Computed values

Task: estimate the HSE result for a complex of substitutional Sb on the Ge site and a missing Ge atom in tetragonal germanium oxide (remark: the host may rearrange around Sb_Ge–v_Ge(0)).
Answer: total magnetization for charge state q = 0 1 Bohr magnetons

Task: estimate the r²SCAN+rVV10 result for Fm-3m Cu(100) on Fm-3m LiF(100) (remark: this method failed a lab check: work of separation).
Answer: interface separation energy 0.383 J m⁻²

Task: estimate the r²SCAN result for orthorhombic Ir$_2$SrB$_2$ in Fddd.
Answer: bare Drude plasma energy 2.38 eV, unscreened plasma energy (minimum over polarisation directions) 1.90 eV, lowest plasmon energy 15.57 eV, total solar absorptance of an opaque surface 55 %, light transmittance τ$_v$ of a 10 nm layer 32 % and width of the hyperbolic frequency range 0.00 eV

Q: What does r²SCAN+rVV10 give for monoclinic PdCa$_2$Sb$_2$ in C2/m?
A: The formation enthalpy is -0.99 eV atom⁻¹.

Q: What does G0W0 with spin-orbit coupling give for monoclinic Sb$_2$OSe$_2$ in C2/m?
A: The calculated band-gap energy is 1.39 eV.

Q: What does SCAN+rVV10 give for Li8Rh4Al3Ga in P-43m?
A: The reflectivity R(λ = 589 nm) is 68.76 %, the n(589 nm) is 1.797, the n(193 nm) is 1.164 and the imaginary refractive index (193 nm) is 1.154.

Task: estimate the r²SCAN+U result for tavorite vanadium fluorophosphate (at 600 K).
Answer: κ$_L$ along a in a single 100 nm grain 5.0 W/(m·K), κ$_L$ along b in a single 100 nm grain 2.2 W/(m·K) and c-axis lattice thermal conductivity of a single 100 nm grain 4.6 W/(m·K)

Q: What does r²SCAN give for hexagonal Co$_3$VNb$_2$ in P6$_3$/mmc?
A: The shear elastic modulus is 94 GPa.